1. Ga₂Al₂As₃Bi in #160: GGA-PBEsol (remark: doubtful) c-axis κ_lat at 300 K 3.967 W m-1 K-1